DFT results

formula  symmetry  theory  result
C12H36AgBiI12N4  P-1  r2SCAN+rVV10  per-atom electron population of the occupied I(5p) states 5.3; VBM-referenced center of mass of the occupied I 5p partial DOS -1.66 eV
Pd9Si2  Pnma  r2SCAN meta-GGA  per-atom electron population of the occupied Pd(4d) states 9.3; EF-referenced center of mass of the occupied Pd 4d partial DOS -2.84 eV; per-atom electron population of the occupied Si(3p) states 2.6; EF-referenced center of mass of the occupied Si 3p partial DOS -4.79 eV
Bi2ScS4Br  C2/m, No. 12  r2SCAN+rVV10  per-atom electron population of the occupied Br(4p) states 5.5; VBM-referenced center of mass of the occupied Br 4p partial DOS -1.62 eV
NiB  P212121, No. 19  r2SCAN meta-GGA  per-atom electron population of the occupied Ni(3d) states 8.7; EF-referenced center of mass of the occupied Ni 3d partial DOS -2.84 eV; per-atom electron population of the occupied B(2p) states 2.7; EF-referenced center of mass of the occupied B 2p partial DOS -6.06 eV
C9H12O4  P1  r2SCAN+rVV10  per-atom electron population of the occupied C(2p) states 2.7; VBM-referenced center of mass of the occupied C 2p partial DOS -4.64 eV; per-atom electron population of the occupied H(1s) states 0.7; VBM-referenced center of mass of the occupied H 1s partial DOS -4.78 eV; per-atom electron population of the occupied O(2p) states 4.6; VBM-referenced center of mass of the occupied O 2p partial DOS -3.71 eV
Ru2Rh3Pt3  Immm  r2SCAN meta-GGA  per-atom electron population of the occupied Ru(4d) states 7.1; EF-referenced center of mass of the occupied Ru 4d partial DOS -3.23 eV; per-atom electron population of the occupied Rh(4d) states 8.2; EF-referenced center of mass of the occupied Rh 4d partial DOS -2.94 eV; per-atom electron population of the occupied Pt(5d) states 8.8; EF-referenced center of mass of the occupied Pt 5d partial DOS -3.99 eV
Sb2AsP  Cm  r2SCAN+rVV10  per-atom electron population of the occupied Sb(5s) states 1.8; VBM-referenced center of mass of the occupied Sb 5s partial DOS -9.11 eV; per-atom electron population of the occupied Sb(5p) states 2.9; VBM-referenced center of mass of the occupied Sb 5p partial DOS -3.69 eV; per-atom electron population of the occupied As(4s) states 1.8; VBM-referenced center of mass of the occupied As 4s partial DOS -10.83 eV
Zr4AsN2S  P-6m2, No. 187  r2SCAN meta-GGA  per-atom electron population of the occupied Zr(4d) states 2.8; EF-referenced center of mass of the occupied Zr 4d partial DOS -3.49 eV; per-atom electron population of the occupied As(4s) states 1.5; EF-referenced center of mass of the occupied As 4s partial DOS -11.54 eV; per-atom electron population of the occupied As(4p) states 3.7; EF-referenced center of mass of the occupied As 4p partial DOS -3.42 eV
Mg2Cu6Ga5  Pm-3, No. 200  r2SCAN meta-GGA  per-atom electron population of the occupied Cu(3d) states 9.7; EF-referenced center of mass of the occupied Cu 3d partial DOS -3.63 eV; per-atom electron population of the occupied Ga(4s) states 1.3; EF-referenced center of mass of the occupied Ga 4s partial DOS -6.80 eV; per-atom electron population of the occupied Ga(4p) states 2.7; EF-referenced center of mass of the occupied Ga 4p partial DOS -3.87 eV
Ni2TiIn  P4/mmm, No. 123  r2SCAN meta-GGA  per-atom electron population of the occupied In(5p) states 2.5; EF-referenced center of mass of the occupied In 5p partial DOS -3.72 eV
BaAcMnN4  P21/m, No. 11  r2SCAN meta-GGA  per-atom electron population of the occupied Ba(5p) states 5.9; VBM-referenced center of mass of the occupied Ba 5p partial DOS -11.67 eV; per-atom electron population of the occupied Mn(3d) states 5.0; VBM-referenced center of mass of the occupied Mn 3d partial DOS -3.76 eV; per-atom electron population of the occupied Ac(6d) states 1.3; VBM-referenced center of mass of the occupied Ac 6d partial DOS -2.37 eV
Tl2F3  C2/m, No. 12  r2SCAN meta-GGA  per-atom electron population of the occupied Tl(6s) states 1.4; VBM-referenced center of mass of the occupied Tl 6s partial DOS -2.96 eV; per-atom electron population of the occupied Tl(6p) states 0.6; VBM-referenced center of mass of the occupied Tl 6p partial DOS -2.92 eV; per-atom electron population of the occupied F(2p) states 5.6; VBM-referenced center of mass of the occupied F 2p partial DOS -2.80 eV
CaLa4P5  Immm, No. 71  r2SCAN+rVV10  per-atom electron population of the occupied La(5d) states 2.0; per-atom electron population of the occupied La(4f) states 0.2; EF-referenced center of mass of the occupied La 4f partial DOS -0.76 eV; per-atom electron population of the occupied P(3p) states 4.0; EF-referenced center of mass of the occupied P 3p partial DOS -1.07 eV
Bi2OS2  P4/nmm, No. 129  r2SCAN+rVV10  per-atom electron population of the occupied S(3p) states 4.7; VBM-referenced center of mass of the occupied S 3p partial DOS -2.23 eV
Cs(NH3)OH  C2/m, No. 12  r2SCAN+rVV10  per-atom electron population of the occupied Cs(5p) states 5.9; VBM-referenced center of mass of the occupied Cs 5p partial DOS -6.96 eV; per-atom electron population of the occupied O(2p) states 5.2; VBM-referenced center of mass of the occupied O 2p partial DOS -1.13 eV; per-atom electron population of the occupied N(2p) states 4.4; VBM-referenced center of mass of the occupied N 2p partial DOS -3.80 eV
Rb2SiAs2  Ibam  r2SCAN+rVV10  per-atom electron population of the occupied Rb(4p) states 6.0; VBM-referenced center of mass of the occupied Rb 4p partial DOS -12.11 eV; per-atom electron population of the occupied Si(3p) states 2.5; per-atom electron population of the occupied As(4s) states 1.7; VBM-referenced center of mass of the occupied As 4s partial DOS -10.11 eV; per-atom electron population of the occupied As(4p) states 4.1
CeFe2Ge2  I4/mmm  r2SCAN meta-GGA  per-atom electron population of the occupied Ce(5d) states 2.4; EF-referenced center of mass of the occupied Ce 5d partial DOS -2.65 eV; per-atom electron population of the occupied Ce(4f) states 1.1; EF-referenced center of mass of the occupied Ce 4f partial DOS -0.43 eV; per-atom electron population of the occupied Fe(3d) states 6.7; EF-referenced center of mass of the occupied Fe 3d partial DOS -2.72 eV
BaAg2Ga5  Immm, No. 71  r2SCAN meta-GGA  per-atom electron population of the occupied Ba(5p) states 5.9; EF-referenced center of mass of the occupied Ba 5p partial DOS -13.70 eV; per-atom electron population of the occupied Ag(4d) states 9.7; EF-referenced center of mass of the occupied Ag 4d partial DOS -5.48 eV; per-atom electron population of the occupied Ga(4s) states 1.3; EF-referenced center of mass of the occupied Ga 4s partial DOS -5.92 eV
Ac2CuAlO6  P4/mmm, No. 123  r2SCAN meta-GGA  per-atom electron population of the occupied Ac(5f) states 0.4; VBM-referenced center of mass of the occupied Ac 5f partial DOS -2.67 eV; per-atom electron population of the occupied O(2p) states 4.9; VBM-referenced center of mass of the occupied O 2p partial DOS -2.56 eV
CaPdF6  R-3m, No. 166  r2SCAN meta-GGA  per-atom electron population of the occupied Pd(4d) states 7.5; VBM-referenced center of mass of the occupied Pd 4d partial DOS -3.35 eV; per-atom electron population of the occupied F(2p) states 5.6; VBM-referenced center of mass of the occupied F 2p partial DOS -2.74 eV
Pu2Ir3Zn  R-3m  r2SCAN meta-GGA  per-atom electron population of the occupied Zn(3d) states 9.9; EF-referenced center of mass of the occupied Zn 3d partial DOS -7.33 eV
Ta2Rh2InSb  I-42d, No. 122  r2SCAN meta-GGA  per-atom electron population of the occupied Ta(5d) states 3.8; VBM-referenced center of mass of the occupied Ta 5d partial DOS -2.16 eV; per-atom electron population of the occupied Rh(4d) states 8.3; VBM-referenced center of mass of the occupied Rh 4d partial DOS -3.18 eV; per-atom electron population of the occupied In(5s) states 1.1; VBM-referenced center of mass of the occupied In 5s partial DOS -5.98 eV
SmNiSi3  Cmmm, No. 65  r2SCAN meta-GGA  per-atom electron population of the occupied Sm(5d) states 2.5; EF-referenced center of mass of the occupied Sm 5d partial DOS -2.86 eV; per-atom electron population of the occupied Ni(3d) states 8.9; EF-referenced center of mass of the occupied Ni 3d partial DOS -2.69 eV; per-atom electron population of the occupied Si(3p) states 2.8; EF-referenced center of mass of the occupied Si 3p partial DOS -3.64 eV
BaLaMg10  Pmmm, No. 47  r2SCAN meta-GGA  per-atom electron population of the occupied Ba(5p) states 6.0; EF-referenced center of mass of the occupied Ba 5p partial DOS -14.01 eV; per-atom electron population of the occupied La(5d) states 3.0; EF-referenced center of mass of the occupied La 5d partial DOS -1.18 eV; per-atom electron population of the occupied La(4f) states 0.1; EF-referenced center of mass of the occupied La 4f partial DOS -0.79 eV
C4H5ClN2O4  P21/c, No. 14  r2SCAN+rVV10  per-atom electron population of the occupied C(2p) states 2.8; VBM-referenced center of mass of the occupied C 2p partial DOS -4.76 eV; per-atom electron population of the occupied H(1s) states 0.7; VBM-referenced center of mass of the occupied H 1s partial DOS -6.07 eV; per-atom electron population of the occupied O(2p) states 4.7; VBM-referenced center of mass of the occupied O 2p partial DOS -2.48 eV
La2Mg4PtAu  Amm2, No. 38  r2SCAN meta-GGA  per-atom electron population of the occupied Au(5d) states 9.7; EF-referenced center of mass of the occupied Au 5d partial DOS -5.31 eV
Ba2Pd6PtGe  C2/m, No. 12  r2SCAN meta-GGA  per-atom electron population of the occupied Ba(5p) states 6.0; EF-referenced center of mass of the occupied Ba 5p partial DOS -13.09 eV; per-atom electron population of the occupied Pd(4d) states 9.4; EF-referenced center of mass of the occupied Pd 4d partial DOS -2.49 eV; per-atom electron population of the occupied Pt(5d) states 9.2; EF-referenced center of mass of the occupied Pt 5d partial DOS -2.29 eV
Sc2ZrInO  P4/mmm, No. 123  r2SCAN meta-GGA  per-atom electron population of the occupied Sc(3d) states 1.8; EF-referenced center of mass of the occupied Sc 3d partial DOS -2.14 eV; per-atom electron population of the occupied Zr(4d) states 3.1; EF-referenced center of mass of the occupied Zr 4d partial DOS -1.91 eV; per-atom electron population of the occupied In(5s) states 1.2; EF-referenced center of mass of the occupied In 5s partial DOS -6.51 eV
LaV2Fe9  R-3m, No. 166  r2SCAN meta-GGA  per-atom electron population of the occupied La(5d) states 2.8; EF-referenced center of mass of the occupied La 5d partial DOS -2.73 eV; per-atom electron population of the occupied La(4f) states 0.3; EF-referenced center of mass of the occupied La 4f partial DOS -1.71 eV; per-atom electron population of the occupied V(3d) states 3.8; EF-referenced center of mass of the occupied V 3d partial DOS -1.93 eV
K2Pd(IO3)6  R-3, No. 148  r2SCAN meta-GGA  per-atom electron population of the occupied K(3p) states 6.0; VBM-referenced center of mass of the occupied K 3p partial DOS -10.78 eV; per-atom electron population of the occupied Pd(4d) states 7.9; VBM-referenced center of mass of the occupied Pd 4d partial DOS -3.47 eV; per-atom electron population of the occupied I(5p) states 2.3; VBM-referenced center of mass of the occupied I 5p partial DOS -4.97 eV
K2Sc2NpSe6  C2/m, No. 12  r2SCAN+rVV10  per-atom electron population of the occupied K(3p) states 6.0; VBM-referenced center of mass of the occupied K 3p partial DOS -13.27 eV; per-atom electron population of the occupied Sc(3d) states 1.6; per-atom electron population of the occupied Np(6d) states 2.3; per-atom electron population of the occupied Np(5f) states 4.0; VBM-referenced center of mass of the occupied Np 5f partial DOS -0.47 eV
YCu2As2O4Se2  C2/m, No. 12  r2SCAN meta-GGA  per-atom electron population of the occupied Y(4d) states 1.1; EF-referenced center of mass of the occupied Y 4d partial DOS -4.71 eV; per-atom electron population of the occupied Cu(3d) states 9.7; EF-referenced center of mass of the occupied Cu 3d partial DOS -2.42 eV; per-atom electron population of the occupied As(4s) states 1.4; EF-referenced center of mass of the occupied As 4s partial DOS -8.35 eV